Computed values

According to r²SCAN+rVV10, a-N52Si48 (ρ = 2.686 g/cm³) (remark: a learned potential made the glass; this method failed its lab check; its conductivities tend to be low) has a Allen-Feldman thermal conductivity (100 K) of 0.471 W/(m K), a Allen-Feldman thermal conductivity (150 K) of 0.746 W/(m K), a Allen-Feldman thermal conductivity (200 K) of 0.952 W/(m K), a Allen-Feldman thermal conductivity (250 K) of 1.10 W/(m K), a Allen-Feldman thermal conductivity (400 K) of 1.36 W/(m K) and a Allen-Feldman thermal conductivity (500 K) of 1.44 W/(m K).
At the r²SCAN+rVV10 level, amorphous 51Al2O3–49B2O3 (mol%) (remark: a learned potential made the glass; this method failed its lab check; its conductivities tend to be low) shows a Allen-Feldman thermal conductivity (600 K) of 1.14 W/(m K).
At the r²SCAN+rVV10 level, a-C83N9Si8 (ρ = 2.609 g/cm³) (remark: a learned potential made the glass; this method failed its lab check; its conductivities tend to be low) shows a Allen-Feldman thermal conductivity (100 K) of 0.446 W/(m K), a Allen-Feldman thermal conductivity (150 K) of 0.794 W/(m K), a Allen-Feldman thermal conductivity (200 K) of 1.12 W/(m K), a Allen-Feldman thermal conductivity (250 K) of 1.41 W/(m K), a Allen-Feldman thermal conductivity (400 K) of 1.99 W/(m K) and a Allen-Feldman thermal conductivity (500 K) of 2.22 W/(m K).
According to r²SCAN+rVV10, amorphous 54Ta2O5–46Nb2O5 (mol%) (remark: a learned potential made the glass; the cells have voids; this method failed its lab check; its conductivities tend to be low) has a Allen-Feldman thermal conductivity (600 K) of 0.755 W/(m K).
According to r²SCAN+rVV10, amorphous In80Al11Sn9 oxide (remark: a learned potential made the glass; this method failed its lab check; its conductivities tend to be low) has a Allen-Feldman thermal conductivity (600 K) of 0.873 W/(m K).
According to r²SCAN+rVV10, amorphous 95HfO2–5SiO2 (mol%) (remark: a learned potential made the glass; this method failed its lab check; its conductivities tend to be low) has a Allen-Feldman thermal conductivity (600 K) of 0.959 W/(m K).
According to r²SCAN+rVV10, amorphous GeS2 (remark: a learned potential made the glass; this method failed its lab check; its conductivities tend to be low) has a Allen-Feldman thermal conductivity (100 K) of 0.172 W/(m K), a Allen-Feldman thermal conductivity (150 K) of 0.197 W/(m K), a Allen-Feldman thermal conductivity (200 K) of 0.211 W/(m K), a Allen-Feldman thermal conductivity (250 K) of 0.219 W/(m K), a Allen-Feldman thermal conductivity (400 K) of 0.231 W/(m K) and a Allen-Feldman thermal conductivity (500 K) of 0.234 W/(m K).
According to r²SCAN+rVV10, a-Ge15Se45Te40 (remark: a learned potential made the glass; this method failed its lab check; its conductivities tend to be low) has a Allen-Feldman thermal conductivity (600 K) of 0.129 W/(m K).
According to r²SCAN+rVV10, amorphous Al32Hf31Si26Sc11 oxide (remark: a learned potential made the glass; this method failed its lab check; its conductivities tend to be low) has a Allen-Feldman thermal conductivity (100 K) of 0.365 W/(m K), a Allen-Feldman thermal conductivity (150 K) of 0.528 W/(m K), a Allen-Feldman thermal conductivity (200 K) of 0.651 W/(m K), a Allen-Feldman thermal conductivity (250 K) of 0.742 W/(m K), a Allen-Feldman thermal conductivity (400 K) of 0.898 W/(m K) and a Allen-Feldman thermal conductivity (500 K) of 0.950 W/(m K).
According to r²SCAN+rVV10, amorphous 60HfO2–33ZrO2–7SrO (mol%) (remark: a learned potential made the glass; this method failed its lab check; its conductivities tend to be low) has a Allen-Feldman thermal conductivity (600 K) of 0.991 W/(m K).
At the r²SCAN+rVV10 level, a-Si53C30H10N7 (ρ = 2.502 g/cm³) (remark: a learned potential made the glass; this method failed its lab check; its conductivities tend to be low) shows a Allen-Feldman thermal conductivity (100 K) of 0.426 W/(m K), a Allen-Feldman thermal conductivity (150 K) of 0.638 W/(m K), a Allen-Feldman thermal conductivity (200 K) of 0.783 W/(m K), a Allen-Feldman thermal conductivity (250 K) of 0.881 W/(m K), a Allen-Feldman thermal conductivity (400 K) of 1.03 W/(m K) and a Allen-Feldman thermal conductivity (500 K) of 1.08 W/(m K).
At the r²SCAN+rVV10 level, amorphous 50HfO2–24SiO2–15BaO–11TiO2 (mol%) (remark: a learned potential made the glass; this method failed its lab check; its conductivities tend to be low) shows a Allen-Feldman thermal conductivity (100 K) of 0.317 W/(m K), a Allen-Feldman thermal conductivity (150 K) of 0.422 W/(m K), a Allen-Feldman thermal conductivity (200 K) of 0.502 W/(m K), a Allen-Feldman thermal conductivity (250 K) of 0.560 W/(m K), a Allen-Feldman thermal conductivity (400 K) of 0.659 W/(m K) and a Allen-Feldman thermal conductivity (500 K) of 0.692 W/(m K).